Calculated properties

| Formula | Symmetry | Functional | Result |
|---|---|---|---|
| CaIn2O4 (calcium indium oxide) | No. 227 | r2SCANh | cell volume 792.4 Å³; number of formula units Z 8; volume per atom 14.15 Å³ |
| ordered Zr0.75Ti0.25Se | No. 43 | PET-OMAD-S (machine-learned potential) | volume of the conventional unit cell (64 atoms) 1197 Å³; volume per atom 18.70 Å³ |